Simulation summary

Formula & Space group & System & Theory & Sommerfeld constant [mJ/(mol K²)] \\
\hline
Fe2Co2Al3Si & P4/mmm & P4/mmm order with 17% unlike pairs & PBEsol+DMFT & 29.496 \\